Simulation summary

compound; space group; method; unit cell volume (7 atoms) [Å³]; volume per atom [Å³]
K2PdBr4; P4/mmm; PET-OMat-S (machine-learned potential); 252.5; 36.07